formula; space group; theory; result
Be3Cd3SSe5; P3m1, trigonal; PET-MAD-S 1.6+D3(BJ) (machine-learned potential); "volume of the conventional unit cell 261.2 Å³; number of atoms in the cell 12"
PbRuS4; Cmmm, orthorhombic; MACE-MPA-0 (machine-learned potential); "volume of the conventional unit cell 276.8 Å³; number of atoms in the cell 12; volume per atom 23.06 Å³"
CN2Sr; I4/mcm, tetragonal; DFT-r2SCAN; "volume of the conventional unit cell 223.4 Å³; number of atoms in the cell 16"
AlGaIn2O6; R3, rhombohedral; PBE+D3(BJ); "volume of the conventional unit cell (hexagonal axes) 326.2 Å³; number of formula units Z 3"
BCaNNi; P4/nmm, tetragonal; DFT-PBEsol; volume of the conventional unit cell (8 atoms) 91.60 Å³
YNiSi; I41md; HISS; volume of the conventional unit cell (Z = 4) 214.6 Å³
Si3Ti2; Fdd2, orthorhombic; PET-OMAD-S (machine-learned potential); "volume of the conventional unit cell 552.5 Å³; number of atoms in the cell 40; volume per atom 13.81 Å³"
Cl6HgPdTl2; C2/m, monoclinic; DFT-PBEsol; volume of the conventional unit cell (20 atoms) 556.7 Å³